## Ir$_3$La$_2$MgGe$_4$ (P$\bar{4}$m2, No. 115), cadmium atom occupying a magnesium lattice site, site fraction 1/4
BEEF-vdW results
remark: doubtful: it includes the strain energy of another functional's geometry
substitution energy E$_{sub}$: 0.7 eV

## W$_2$ScAgO$_8$ (C2/c, No. 15)
DFT (r2SCAN) results
average Bader volume per Ag atom: 16.9 Å^3
average Bader volume per Sc atom: 8.5 Å^3
average Bader volume per W atom: 9.1 Å^3
average Bader volume per O atom: 13.0 Å^3

## Ti2NbSi2 (P4/mbm), -3% uniaxial strain along [110]
DFT (PBEsol) results
lowest zone-center optical phonon frequency (negative if imaginary): 117.3 1/cm

## arsenene monolayer/gold(111) interface
r2SCAN+rVV10 results
work of adhesion W$_{adh}$ for rigid separation: 0.913 J m⁻²
interface distance d: 2.54 Å
work function Φ of the contact: 5.16 eV
vacuum level shift on adding the 2D layer: -0.794 eV

## ordered Mg$_{0.75}$Hg$_{0.25}$O (Cmmm, No. 65), nickel atom occupying a magnesium lattice site, 2a site (0, 0, 0), in equilibrium with the host's decomposition products
r2SCAN with HSE06 band edges results
E$_f$(q = +2, E$_F$ = E$_{VBM}$): -1.96 eV

## ReLa$_3$O$_8$ (Cmcm, No. 63)
DFT (r2SCAN) results
Re–O nearest-neighbor distance: 1.82 Å
La–O nearest-neighbor distance: 2.33 Å

## Ag$_2$IF (Cmce, No. 64)
r2SCAN+rVV10 results
Ag–F nearest-neighbor distance: 2.33 Å
Ag–I nearest-neighbor distance: 2.97 Å

## SrCuAs(0001) covered by ditungsten carbide (101)
r2SCAN+rVV10 results
remark: this method failed a lab check: work of separation
work of separation: 1.96 J m⁻²